First-principles data

formula & space group & functional & mean net atomic charge of Er from Bader analysis [e] & mean net atomic charge of Ni from Bader analysis [e] & mean net atomic charge of Al from Bader analysis [e] \\
\hline
ErNiAl & P-62m & DFT-r2SCAN & 1.44 & -2.05 & 0.61 \\